Computed values

We ran r²SCAN-L on Zr$_{4}$Pt$_{2}$NiPd (space group Pm, #6) (biaxially strained by -0.8% in the (001) plane) and found that its N(E) within ~0.2 eV of E$_{F}$ is 0.776 states/eV per atom.

We ran r2SCAN on ScTiCoZn (space group P4mm, #99) and found that its N(E) within ~0.2 eV of E$_{F}$ is 0.610 states/eV per atom, its average Fermi velocity is 2.952 10⁵ m/s, its spin polarization near the Fermi level is 5.20 % and its maximum atom-resolved spin moment is 1.408 μ_B.

We ran r²SCAN+rVV10 on TiAgIn (space group P63/mmc) and found that its N(E) within ~0.2 eV of E$_{F}$ is 0.884 states/eV per atom.

We ran LDA+SOC on a (0001) slab of Pt$_{3}$Zn$_{2}$ (parent-cubic {111} orientation, thickness of about 11 Å, with replacement of the outermost platinum by rhodium) and found that its N(E) within ~0.2 eV of E$_{F}$ is 0.900 states/eV per atom.